* Be5Zn (space group P6/mmm): PET-OMAD-S (machine-learned potential) volume of the unit cell (Z = 1) 55.23 Å³
* CsMnSn3O8 (space group Pc): PBE+U volume of the unit cell (Z = 2) 370.8 Å³
* O3-type NaCrO2: DFT-PBEsol (remark: not the ground state) volume of the unit cell (hexagonal axes) 121.5 Å³, number of atoms in the cell 12, volume per atom 10.13 Å³
* La3Bi6SbAs2 (space group C2/m): DFT (r2SCAN) volume of the unit cell (24 atoms) 701.1 Å³, volume per atom 29.21 Å³
* Cd3Be2Se5 (space group Imm2): DFT-PBEsol volume of the unit cell 460.5 Å³, number of formula units Z 2
* Rb7LiHf22Te48 (space group P1): r²SCAN+rVV10 volume of the unit cell 2656 Å³, number of formula units Z 1, volume per atom 34.05 Å³
* NaInSe2 (space group R-3m): DFT-PBE volume of the unit cell (hexagonal axes) 299.1 Å³, number of formula units Z 3
* Te2PtS6 (space group C2/m): PET-MAD-S 1.6+D3(BJ) (machine-learned potential) volume of the unit cell 416.8 Å³, number of formula units Z 2
* Nb2CuC (space group R-3m): SevenNet-0 (machine-learned potential) volume of the unit cell (hexagonal axes, 12 atoms) 169.9 Å³
* Mg15Zn (space group P-6m2): DFT (r2SCAN) volume of the unit cell 350.2 Å³, number of formula units Z 1
* NiGa2S4 (space group C2/m): rev-vdW-DF2 volume of the unit cell 272.0 Å³, number of formula units Z 2
* Ba2C2At (space group C2/c): r²SCAN+rVV10 volume of the unit cell (Z = 4) 617.0 Å³, volume per atom 30.85 Å³
* MgZn2GaN3 (space group Cm): DFT (r2SCAN) volume of the unit cell (28 atoms) 328.7 Å³
* Li2ZnGeSe2S2 (space group Pc): r²SCAN+rVV10 volume of the unit cell 341.6 Å³, number of atoms in the cell 16
* Tm9Cr3Sb4O28 (space group P2): r²SCAN+U volume of the unit cell 526.7 Å³, number of atoms in the cell 44
* Fe2Pt3Co3 (space group P4mm): EAM (force field) volume of the unit cell 99.06 Å³, number of formula units Z 1
* Tl2Mg(CO3)2 (space group R-3m): r²SCAN+rVV10 volume of the unit cell (hexagonal axes) 444.5 Å³, number of formula units Z 3
* Mg2CdZnTeSe3 (space group Pmm2): DFT-PBEsol volume of the unit cell 217.5 Å³, number of formula units Z 1
* Ba2HgS5 (space group Pnma): BLYP volume of the unit cell 985.9 Å³, number of formula units Z 4
* Zr3SiO (space group Cmcm): HSE12 volume of the unit cell 325.6 Å³, number of atoms in the cell 20, volume per atom 16.28 Å³
* TaMo3SSe7 (space group Pm): GFN1-xTB (tight binding) (remark: doubtful: it relaxed to a cell whose proportions differ from the given one's by over 8%) volume of the unit cell 230.5 Å³, number of formula units Z 1
* SrPtIn5 (space group P4/mmm): DFT (r2SCAN) volume of the unit cell (7 atoms) 174.0 Å³
* double perovskite Ba2InNbO6: hybrid DFT (HSE06) volume of the unit cell (40 atoms) 568.4 Å³, volume per atom 14.21 Å³
* RbNaZn2P2 (space group P4mm): DFT (r2SCAN) volume of the unit cell 136.9 Å³, number of atoms in the cell 6